First-principles data

According to PBEsol, the Rh-Sn compound RhSn2 in I4/mcm (ε_biax = +3% in the (110) plane, all other strains zero) (remark: without LO-TO splitting) has a top zone-centre optical mode of 198 1/cm.
According to r²SCAN, Np2Tc3Si4 in P21/c has a saturation magnetisation μ_0M_s of 0.53 T and a spin polarization at EF of 40 %.
At the r²SCAN level, Ra2SrV2O8 in R3m shows an energy above the ground-state hull of 24 meV/atom, a cohesive energy of 5.90 eV per atom, a ρ of 6.14 g/cm3 and a formation energy with SOC of -3.069 eV per atom.
At the r2SCAN+rVV10 level, the rubidium thallium hafnium bromide RbTlHfBr6 in P-31c shows a principal EFG component Vzz at the Hf site of 0.23 ×10²¹ V/m², an EFG asymmetry (Hf) of 0.00, an absolute value of the nuclear quadrupole coupling constant of hafnium of 18.6 MHz, a maximum hafnium nuclear quadrupole resonance (NQR) frequency of 3.99 MHz, a principal EFG component Vzz at the Br site of 14.4 ×10²¹ V/m² and an EFG asymmetry (Br) of 0.49.
At the r²SCAN level, the sodium zirconium nitride NaZr2N3 in P-3m1 shows a V/N of 12.9 Å3/atom.
According to HSE06, Cs3RuOF5 in I4mm has a calculated Eg of 3.28 eV.
According to r2SCAN+rVV10, C19H16N4O in Cc has an effective mass of holes in a direction inclined at 14° to [101] of 5.9 m_e, an effective mass of holes in a direction inclined at 17° to [10−1] of 8.0 m_e and a mh* (∥ b) of 11 m_e.
According to r2SCAN and r2SCAN+rVV10, the cesium samarium cadmium selenide CsSmCdSe3 in Cmcm has a highest polar longitudinal optical phonon frequency of 216 1/cm.